DFT results

| formula | symmetry | functional | remark | result |
|---|---|---|---|---|
| CsIBr | I4/mmm, no. 139 | r²SCAN | - | net magnetic moment per f.u. 0.00 μB |
| La4Ir2I3 | P-3m1, no. 164 | r2SCAN+rVV10 | - | magnetic moment per formula unit 0.00 μB |
| MnZn | P4/mmm, no. 123 | PBEsol | doubtful; another spin order may be lower | total magnetic moment per formula unit 2.77 μB |
| CrPt4Au3 | I4/mmm, no. 139 | TM | another spin order may be lower | M_tot 3.23 μB per formula unit |
| RbTmO2 | R-3m, no. 166 | OFR2 | other calculations of this phase find no net moment | net magnetic moment 2.0 μB per formula unit |
| Fe4SiO7 | P3 | r²SCAN | another spin order may be lower | magnetic moment 0.98 μB/formula unit |
| Rb7NaZn2O6 | P-1, no. 2 | r2SCAN+rVV10 | - | net magnetic moment 0.00 μB per formula unit |
| V3O | C2/m | r²SCAN | - | net magnetic moment 0.00 μB per formula unit |
| YAu3(NO2)4(NO3)16 | P-1, no. 2 | HSE06+D3 | - | magnetic moment per formula unit 0.00 μB |
| PrFeB4 | Cmmm, no. 65 | PBE | 4f moments left out | magnetic moment 0.00 μB per formula unit |
| RbK(IO3)2 | R3 | r²SCAN | - | M_tot 0.00 μB per formula unit |
| Y2NiSiO6 | I-42d, no. 122 | r2SCAN+U | the magnetic order is undecided | magnetic moment 0.00 μB per formula unit |
| rutile FeF2 | P42/mnm, no. 136 | MS2 | in its own antiferromagnetic order | magnetic moment 0.00 μB/formula unit |
| Sr3AlO4F | I4/mcm, no. 140 | r²SCAN | - | net moment per formula unit 0.00 μB |
| CoAg6 | R-3m | vdW-DF-C09 | another spin order may be lower | magnetic moment 1.61 μB per formula unit |
| RbNaRhF6 | P312, no. 149 | HSE06 | another spin order may be lower | total spin moment per formula unit 1.00 μB |
| SrV3O7 | Pmmn, no. 59 | r2SCANh | - | total spin moment 0.00 μB per formula unit |
| Li3WF7 | R3m, no. 160 | r2SCAN+U | - | magnetic moment 2.00 μB per formula unit |
| Hf2IrCo3 | R-3m, no. 166 | HISS | - | magnetic moment 3.55 μB/formula unit |
| Y2GeBr2 | R-3m | r2SCAN+D4 | - | magnetic moment 0.00 μB per formula unit |
| NiCo3 | Pm-3m, no. 221 | r²SCAN | - | net magnetic moment 6.23 μB/formula unit |
| Fr2MnI2Cl4 | I4/mmm | r2SCAN+rVV10 | another spin order may be lower | magnetic moment 3.00 μB per formula unit |
| LiMgTiNbO6 | R3 | r2SCANh | - | magnetic moment per formula unit 0.00 μB |
| Co2Pt5Pd3Si5 | R3m, no. 160 | r²SCAN | another spin order may be lower | total spin moment 2.18 μB/formula unit |
| Ba3UZrS6 | R-3c | r2SCAN+rVV10 | - | total magnetic moment per formula unit 0.00 μB |
| Eu5Ru3Al2 | I213, no. 199 | PBE+U | another spin order may be lower | total spin moment per formula unit 34.96 μB |
| LiGeTaO5 | Cc | r²SCAN | - | magnetic moment 0.00 μB/formula unit |
| K2Sr2Si2O7 | P-31m, no. 162 | r²SCAN | - | net moment per formula unit 0.00 μB |
| Sc4Mg3Ag3 | P63/mmc, no. 194 | r²SCAN | the magnetic order is undecided | net magnetic moment 1.37 μB per formula unit |
| Mn3Ni3BiP2 | P-6, no. 174 | PBEsol | another spin order may be lower | net magnetic moment per f.u. 8.56 μB |
| LuAM (Lu4Al2O9) | - | r²SCAN | - | magnetic moment 0.00 μB per formula unit |
| VPtSe4 | C2/m, no. 12 | rVV10 | another spin order may be lower | magnetic moment per formula unit 1.00 μB |